## Rb2Li2PdO4 in C2/m
DFT (r2SCAN) results
electron DOS effective mass: 6.9 m0
300 K effective density of conduction-band states N_C: 4.5e+20 cm^-3
energy distance from the lowest conduction band to the next: 1.09 eV
hole effective mass: 5.6 m0
density of states effective mass of holes: 9.4 m0
effective DOS N_v (T = 300 K): 7.2e+20 cm^-3

## Ag3InGa2Se6 in I-4
r2SCAN+rVV10 results
electron DOS effective mass: 0.092 m0
300 K effective density of conduction-band states N_C: 7e+17 cm^-3
energy distance from the lowest conduction band to the next: 1.52 eV
hole effective mass: 0.63 m0
density of states effective mass of holes: 0.76 m0
effective DOS N_v (T = 300 K): 1.7e+19 cm^-3

## TlCoCrSe3 in P21/m
DFT (r2SCAN) results
electron DOS effective mass: 3.5 m0
300 K effective density of conduction-band states N_C: 1.6e+20 cm^-3
energy difference from the first conduction band to the next with the same spin: 0.00 eV
hole effective mass: 0.80 m0
density of states effective mass of holes: 1.6 m0
effective DOS N_v (T = 300 K): 4.9e+19 cm^-3

## C16H16Cl2O2Sn in Cc
r2SCAN+rVV10 results
electron DOS effective mass: 19 m0
300 K effective density of conduction-band states N_C: 2.1e+21 cm^-3
energy distance from the lowest conduction band to the next: 0.00 eV
hole effective mass: 16 m0
density of states effective mass of holes: 10 m0
effective DOS N_v (T = 300 K): 7.9e+20 cm^-3

## GaPSe3S in P1
r2SCAN+rVV10 results
electron DOS effective mass: 0.73 m0
300 K effective density of conduction-band states N_C: 1.6e+19 cm^-3
energy distance from the lowest conduction band to the next: 0.90 eV
hole effective mass: 0.76 m0
density of states effective mass of holes: 0.73 m0
effective DOS N_v (T = 300 K): 1.6e+19 cm^-3

## Ra2TeSe2 in I4/mmm
r2SCAN+rVV10 results
electron DOS effective mass: 0.65 m0
300 K effective density of conduction-band states N_C: 1.3e+19 cm^-3
energy distance from the lowest conduction band to the next: 0.20 eV
hole effective mass: 0.84 m0
density of states effective mass of holes: 3.4 m0
effective DOS N_v (T = 300 K): 1.6e+20 cm^-3

## Na2Y2B2TeO10 in P21/c
DFT (r2SCAN) results
electron DOS effective mass: 0.73 m0
300 K effective density of conduction-band states N_C: 1.6e+19 cm^-3
energy distance from the lowest conduction band to the next: 0.57 eV
hole effective mass: 15 m0
density of states effective mass of holes: 19 m0
effective DOS N_v (T = 300 K): 2e+21 cm^-3

## NaAuF5 in P-1
DFT (r2SCAN) results
electron DOS effective mass: 13 m0
300 K effective density of conduction-band states N_C: 1.1e+21 cm^-3
energy distance from the lowest conduction band to the next: 0.05 eV
hole effective mass: 28 m0
density of states effective mass of holes: 22 m0
effective DOS N_v (T = 300 K): 2.6e+21 cm^-3

## KLiInBr3 in P21/m
r2SCAN+rVV10 results
electron DOS effective mass: 4.5 m0
300 K effective density of conduction-band states N_C: 2.4e+20 cm^-3
energy distance from the lowest conduction band to the next: 0.00 eV
hole effective mass: 9.3 m0
density of states effective mass of holes: 11 m0
effective DOS N_v (T = 300 K): 8.7e+20 cm^-3

## K3Li(SeO4)2 in P-3m1
DFT (r2SCAN) results
electron DOS effective mass: 0.63 m0
300 K effective density of conduction-band states N_C: 1.2e+19 cm^-3
energy distance from the lowest conduction band to the next: 0.83 eV
hole effective mass: 5.8 m0
density of states effective mass of holes: 19 m0
effective DOS N_v (T = 300 K): 2.1e+21 cm^-3

## Na6HgF8 in Fm-3m
DFT (r2SCAN) results
electron DOS effective mass: 0.80 m0
300 K effective density of conduction-band states N_C: 1.8e+19 cm^-3
energy distance from the lowest conduction band to the next: 4.31 eV
hole effective mass: 7.1 m0
density of states effective mass of holes: 19 m0
effective DOS N_v (T = 300 K): 2.1e+21 cm^-3

## Rb2ThBr2Cl4 in I4/mmm
r2SCAN+rVV10 results
electron DOS effective mass: 8.7 m0
300 K effective density of conduction-band states N_C: 6.5e+20 cm^-3
energy distance from the lowest conduction band to the next: 0.20 eV
hole effective mass: 2.2 m0
density of states effective mass of holes: 5.4 m0
effective DOS N_v (T = 300 K): 3.1e+20 cm^-3

## 2H-BaCoO3
r2SCAN+U results
electron DOS effective mass: 21 m0
300 K effective density of conduction-band states N_C: 2.4e+21 cm^-3
energy difference from the first conduction band to the next with the same spin: 0.00 eV
absolute energy difference between the majority- and minority-spin conduction band edges: 0.27 eV
hole effective mass: 2.3 m0
density of states effective mass of holes: 1.9 m0

## LiTl2US4 in P2/m
DFT (r2SCAN) results
electron DOS effective mass: 7.1 m0
300 K effective density of conduction-band states N_C: 4.8e+20 cm^-3
energy difference from the first conduction band to the next with the same spin: 0.00 eV
hole effective mass: 5.6 m0
density of states effective mass of holes: 5.1 m0
effective DOS N_v (T = 300 K): 2.9e+20 cm^-3

## K2Cr2AsSe6 in C2/m
r2SCAN+rVV10 results
electron DOS effective mass: 2.6 m0
300 K effective density of conduction-band states N_C: 1e+20 cm^-3
energy difference from the first conduction band to the next with the same spin: 1.01 eV
absolute energy difference between the majority- and minority-spin conduction band edges: 1.75 eV
hole effective mass: 0.99 m0
density of states effective mass of holes: 2.4 m0

## Rb3Pa2UN6 in C2/m
DFT (r2SCAN) results
electron DOS effective mass: 1.0 m0
300 K effective density of conduction-band states N_C: 2.5e+19 cm^-3
energy difference from the first conduction band to the next with the same spin: 0.25 eV
absolute energy difference between the majority- and minority-spin conduction band edges: 0.16 eV
hole effective mass: 35 m0
density of states effective mass of holes: 16 m0